With r²SCAN, we obtain for La2OSeF2 (P63/m) an electron effective mass of 0.94 m₀.
Calculations on Tl3Sr2PaO6 (C2/m) with r²SCAN yield an electron effective mass of 0.64 m₀.
With r²SCAN+D3(BJ), we obtain for Ga2Al2As3Sb (Cmm2) an electron effective mass of 0.10 m₀.